Simulation summary

Calculations on a randomly mixed alloy of Cr0.5Mo0.5 (Im-3m) with r2SCAN meta-GGA yield an energy of mixing of 122.1 meV per atom, an alloy interaction parameter of 0.488 eV per shared site, a calculated density of 8.58 g/cm3 and a relative volume of mixing ΔV_mix/V_Vegard of 0.3 %.
Calculations on a random alloy of Hf2Ge0.5Si0.5 (I4/mcm) with r2SCAN meta-GGA yield an energy of mixing of 0.8 meV per atom, an alloy interaction parameter of 0.010 eV per shared site, a calculated density of 11.95 g/cm3 and a relative volume of mixing ΔV_mix/V_Vegard of 0.0 %.
With r2SCAN meta-GGA, we obtain for a randomly mixed alloy of Co2FeGa0.5Si0.5 (Fm-3m) an energy of mixing of -19.6 meV per atom, an alloy interaction parameter of -0.314 eV per shared site, a net spin moment ms of 1.38 μB per atom, a calculated density of 8.28 g/cm3 and a relative volume of mixing ΔV_mix/V_Vegard of -0.2 %.
Calculations on a randomly mixed alloy of Lu2Ti0.5Sn1.5O7 (Fd-3m) with r2SCAN meta-GGA yield an energy of mixing of 4.1 meV per atom, an alloy interaction parameter of 0.121 eV per shared site, a calculated density of 8.24 g/cm3 and a relative volume of mixing ΔV_mix/V_Vegard of 0.1 %.
With r2SCAN meta-GGA, we obtain for a randomly mixed alloy of ScNi0.5Pd1.5Sn (Fm-3m) an energy of mixing of 14.4 meV per atom, an alloy interaction parameter of 0.154 eV per shared site, a calculated density of 8.67 g/cm3 and a relative volume of mixing ΔV_mix/V_Vegard of 0.4 %.
Calculations on a randomly mixed alloy of Al1.875Y0.125O3 (R-3c) with r2SCAN meta-GGA yield an energy of mixing of 49.6 meV per atom, an alloy interaction parameter of 2.116 eV per shared site, a calculated density of 4.13 g/cm3 and a relative volume of mixing ΔV_mix/V_Vegard of 0.0 %.
Calculations on a random alloy of Y1.25Ca0.75Ru2O7 (Fd-3m) with r2SCAN meta-GGA yield an energy of mixing of -23.0 meV per atom, an alloy interaction parameter of -0.540 eV per shared site, a calculated density of 5.76 g/cm3 and a relative volume of mixing ΔV_mix/V_Vegard of 0.0 %.
Calculations on a randomly mixed alloy of LaY0.875In0.125O3 (Pnma) with r2SCAN meta-GGA yield an energy of mixing of 1.9 meV per atom, an alloy interaction parameter of 0.086 eV per shared site, a calculated density of 6.13 g/cm3 and a relative volume of mixing ΔV_mix/V_Vegard of 0.0 %.
With r2SCAN meta-GGA, we obtain for a randomly mixed alloy of Ir0.254Ag0.746 (Fm-3m) an energy of mixing of 260.4 meV per atom, an alloy interaction parameter of 1.375 eV per shared site, a calculated density of 13.08 g/cm3 and a relative volume of mixing ΔV_mix/V_Vegard of -0.3 %.
Calculations on a randomly mixed alloy of Ga0.75Sc0.25TaO4 (P2/c) with r2SCAN meta-GGA yield an energy of mixing of 7.0 meV per atom, an alloy interaction parameter of 0.225 eV per shared site, a calculated density of 7.86 g/cm3 and a relative volume of mixing ΔV_mix/V_Vegard of 0.0 %.
With r2SCAN meta-GGA, we obtain for a random alloy of Fe0.75Sn0.25Pt3 (Pm-3m) an energy of mixing of 12.2 meV per atom, an alloy interaction parameter of 0.259 eV per shared site, a calculated density of 18.08 g/cm3 and a relative volume of mixing ΔV_mix/V_Vegard of 0.2 %.
Calculations on a random alloy of Bi1.917Ir0.083Te3 (R-3m) with r²SCAN+rVV10 yield an energy of mixing of 5.5 meV per atom, an alloy interaction parameter of 0.343 eV per shared site, a calculated density of 7.66 g/cm3 and a relative volume of mixing ΔV_mix/V_Vegard of 0.5 %.